DFT results

YNi4Cu8 (space group I4/mmm, no. 139) by r2SCAN meta-GGA -> B0 156 GPa
Ca7Ge2NbN9 (space group P2_1/m, no. 11) by r2SCAN meta-GGA -> B0 99 GPa
Y4Rh3Si (space group Pmm2, no. 25) by r2SCAN meta-GGA -> B0 95 GPa
Zr3GeN2 (space group P6_3/mmc, no. 194) by r2SCAN meta-GGA -> B0 193 GPa